La2Zr2O5Se2 (I4/mmm) / r2SCAN / largest phonon frequency in the Brillouin zone: 944 cm^-1 / highest zone-center longitudinal optical phonon frequency: 944 cm^-1 / average phonon frequency ⟨ω⟩: 264 cm^-1 / Debye temperature from the mean phonon frequency: 506 K / width of the largest phonon bandgap: 82 cm^-1 / vibrational zero-point energy: 49.1 meV/atom
Sr4Mg8In3Ga3Al2N16 (Pm) / r2SCAN / bulk modulus B: 123 GPa
PdSO4 (P42/m) / r2SCAN / ∂E_g/∂p: 38.7 meV/GPa / calculated bandgap volume deformation potential α_V: -0.97 eV / calculated dE_g^dir/d ln V: -0.71 eV / K: 25.0 GPa
V3IrPt2 (Imma) / r²SCAN + SOC / magnetocrystalline anisotropy constant: 3.04 MJ/m³ / magnetocrystalline energy: 0.53 meV per magnetic atom
YbMgSi (Pnma) / r2SCAN / modulus of elasticity in shear: 44.1 GPa / Young modulus: 106 GPa / negative ratio of transverse to axial strain: 0.20 / mass density: 5.73 g/cm^3 / K: 57.7 GPa / universal elastic anisotropy index: 0.22
YSbSe3 (P2_1/m), Sb vacancy, in the growth that favours it most / r²SCAN+rVV10 with HSE06 band edges / defect formation enthalpy with the Fermi energy at midgap: 1.01 eV
NbWS5 (Pm) / r²SCAN+rVV10 / mass density: 5.15 g/cm^3 / E_hull (compound itself excluded from the hull): 56 meV/atom / cohesion energy: 5.26 eV atom⁻¹ / density of states at the Fermi level: 0.15 per eV per atom
Mg3VO4 (P2/c) / r²SCAN+U / bulk/shear modulus ratio: 1.35 / longitudinal acoustic velocity: 9.11 km s⁻¹ / shear sound velocity: 5.57 km s⁻¹ / average sound speed v_avg: 6.15 km s⁻¹ / θ_D: 864 K / κ_L,min: 2.5 W/m·K
Zr6CoZn (I4/mmm) / r2SCAN / net spin moment: 0.14 Bohr magnetons per atom
Co3GaGe2 (P6/mmm) / r2SCAN / largest spin magnetic moment in an atom-centered sphere: 0.92 μB
LiCdSb (F-43m) / r²SCAN+rVV10 / energy offset between the first and second valence bands: 0.00 eV
NiP4O12 (C2/c) / r²SCAN+U / electron effective mass: 15.00 mₑ
CuC4NH3I (P-1) / r²SCAN+rVV10 / energy above the hull (EAH): 197 meV/atom / cohesion energy: 4.86 eV atom⁻¹ / mass density: 3.36 g/cm^3 / E_form (SOC): -0.035 eV atom⁻¹
Zr4CoC2 (Cmcm) / r2SCAN (remark: metallic, and in good metals electrons carry most of the heat) / bulk/shear modulus ratio: 1.62 / longitudinal acoustic velocity: 6.58 km s⁻¹ / shear sound velocity: 3.83 km s⁻¹ / average sound speed v_avg: 4.25 km s⁻¹ / θ_D: 505 K / κ_L,min: 1.3 W/m·K
CuMg31O32 (P4/mmm) / r²SCAN+U / Cu-site V_zz: 27.1 ×10²¹ V/m² / η_Q(Cu): 0.00 / absolute value of eQV_zz/h at the copper nucleus: 144 MHz / highest ν_NQR(Cu): 72.0 MHz
TaNb3S8 (Imm2), at 1.5 GPa / rev-vdW-DF2 / average volume per atom: 18.3 Å³/atom
K4SiGeP4 (I222), +2% uniaxial strain along [001], other dimensions held / r²SCAN+D3(BJ) / calculated electronic band gap: 1.33 eV
manganese bismuth (MnBi) (P4/mmm) / r2SCAN / magnetization μ_0M (r2SCAN): 0.00 T
Y2VO5 (C2/c) / r²SCAN+U / width of the fully spin-polarized energy window below the VBM: 2.53 eV / opposite-spin conduction band edge above the CBM: 0.69 eV
Ta2GaC (R-3m) / r2SCAN / elastic tensor component C11: 336 GPa / elastic tensor component C12: 118 GPa / elastic tensor component C13: 136 GPa / elastic tensor component C33: 300 GPa / elastic tensor component C44: 35.7 GPa / elastic tensor component C14: -0.6 GPa
Zn2Ga (I4/mmm), Cd on the Ga site, 1 in 9 / r²SCAN+SOC / substitutional energy: 0.17 eV
ScNb6Cl18 (R-3) / r²SCAN+rVV10 / m_e* (∥ ab): 37 mₑ / electron effective mass along [001]: 10 mₑ
BaCaZnSb2 (Cmc21) / r²SCAN+rVV10 and r²SCAN (remark: signs depend on the cell's orientation) / piezoelectric stress constant (e15): 0.12 C/m² / piezoelectric stress constant (e24): 0.25 C/m² / piezoelectric stress constant (e31): 0.29 C/m² / piezoelectric stress constant (e32): 0.52 C/m² / piezoelectric stress constant (e33): -0.77 C/m²
Ba2YInS5 (Cmc21), electrons / r²SCAN + SOC / maximum S²σ/τ at 300 K: 3.1 ×10¹⁰ W/(m K² s) / maximum S²σ/τ at 600 K: 11 ×10¹⁰ W/(m K² s) / maximum S²σ/τ at 900 K: 20 ×10¹⁰ W/(m K² s)